DFT results

interface of In0.4375Ga0.5625Sb with In0.125Al0.875Sb on GaSb(001) by HSE06+SOC → electron barrier from the first layer into the second 0.562 eV, hole barrier from the first layer into the second 0.463 eV, theoretical first layer's gap 0.326 eV, theoretical second layer's gap 1.35 eV
Si0.78125Ge0.21875/Si on Si0.90625Ge0.09375(001) by HSE06+SOC → electron barrier from the first layer into the second -0.123 eV, hole barrier from the first layer into the second 0.189 eV, theoretical first layer's gap 1.000 eV, theoretical second layer's gap 1.067 eV
interface of Sr0.5Pb0.5SnO3 with Ba0.5Sr0.5Hf0.75Ti0.25O3 on Sr0.5Pb0.5SnO3(001) by a dielectric-dependent hybrid+SOC (remark: this method failed a lab check: barrier for electrons) → electron barrier from the first layer into the second 0.684 eV
interface of β-Al0.5Ga1.5O3 with β-Al1.25In0.5Ga0.25O3 on β-Al0.5Ga1.5O3(010) by a dielectric-dependent hybrid+SOC → electron barrier from the first layer into the second -0.141 eV, theoretical first layer's gap 5.583 eV, theoretical second layer's gap 5.639 eV
In0.6875Al0.125Ga0.1875As0.5Sb0.5/In0.8125Al0.1875As0.875Sb0.125 on GaSb(110) by HSE06+SOC → electron barrier from the first layer into the second -0.309 eV, hole barrier from the first layer into the second 0.326 eV, theoretical first layer's gap 0.403 eV, theoretical second layer's gap 0.420 eV
Si0.53125Ge0.46875/Si on Si0.75Ge0.25(110) by HSE06+SOC → electron barrier from the first layer into the second -0.213 eV, hole barrier from the first layer into the second 0.384 eV, theoretical first layer's gap 0.882 eV, theoretical second layer's gap 1.052 eV
ZnSe/Cd0.8125Mg0.1875S on GaAs(001) by HSE06+SOC → electron barrier from the first layer into the second -0.606 eV, hole barrier from the first layer into the second 0.732 eV, theoretical first layer's gap 2.318 eV, theoretical second layer's gap 2.445 eV
interface of BaTiO3 with K0.5Na0.5NbO3 on PbTi0.5Ge0.5O3(001) by a dielectric-dependent hybrid+SOC (remark: this method failed a lab check: barrier for electrons) → electron barrier from the first layer into the second -0.424 eV
interface of Zn0.0625Cd0.9375Te with MgTe on CdTe(001) by HSE06+SOC → electron barrier from the first layer into the second 0.980 eV, hole barrier from the first layer into the second 0.686 eV, theoretical first layer's gap 1.27 eV, theoretical second layer's gap 2.93 eV
In0.875Al0.125As0.125P0.875/In0.5625Al0.0625Ga0.375As0.5625P0.4375 on InP(001) by HSE06+SOC → electron barrier from the first layer into the second -0.164 eV, hole barrier from the first layer into the second -0.260 eV, theoretical first layer's gap 1.460 eV, theoretical second layer's gap 1.036 eV
interface of InAs0.875Sb0.125 with In0.1875Al0.8125As0.3125Sb0.6875 on GaSb(001) by HSE06+SOC → electron barrier from the first layer into the second 1.304 eV, hole barrier from the first layer into the second 0.003 eV, theoretical first layer's gap 0.135 eV, theoretical second layer's gap 1.442 eV
interface of In0.625Al0.375As0.5Sb0.5 with In0.4375Ga0.5625Sb on Al0.5625Ga0.4375Sb(001) by HSE06+SOC → electron barrier from the first layer into the second 0.0612 eV, hole barrier from the first layer into the second -0.527 eV, theoretical first layer's gap 0.778 eV, theoretical second layer's gap 0.311 eV